Simulation summary

1. Al4CuRu in P2_1/m: PET-MAD-S 1.6 (machine-learned potential) unit cell volume (12 atoms) 193.0 Å³, volume per atom 16.08 Å³
2. Fe2Co3Au3 in P-4m2: GGA-PBE unit cell volume 111.0 Å³, number of atoms in the cell 8
3. Co4Hf2SiGe3 in Amm2: SevenNet-l3i5 (machine-learned potential) unit cell volume 286.1 Å³, number of formula units Z 2, volume per atom 14.31 Å³
4. InIr4Y2Ge3 in P-4m2: r²SCAN unit cell volume (Z = 1) 184.2 Å³
5. InZr4AlC2 in P-6m2: GGA-PBEsol unit cell volume 139.7 Å³, number of formula units Z 1
6. TiTa2NbC2 in Pm: HSE unit cell volume (Z = 1) 81.41 Å³
7. zinc-blende ZnSe: PBE+SOC unit cell volume 194.8 Å³, number of formula units Z 4
8. Pt3AgMgSi in R3m: GGA-PBEsol unit cell volume (hexagonal axes) 284.4 Å³, number of formula units Z 3
9. InSBr in Pmn2_1: MACE-MPA-0+D3(BJ) (machine-learned potential) unit cell volume (6 atoms) 181.3 Å³
10. CuInTe2 in I-42d: HSE unit cell volume 488.8 Å³, number of formula units Z 4, volume per atom 30.55 Å³
11. Mg3Hg3SSe5 in P3m1: HSE unit cell volume (Z = 1) 327.9 Å³
12. AuPtZr in I4mm: r²SCAN+rVV10 unit cell volume (6 atoms) 107.2 Å³